Computed values

compound  symmetry  functional  unit-cell volume [Å³]  number of atoms in the cell
Ca2As  I4/mmm, No. 139  SCAN+rVV10  324.7  12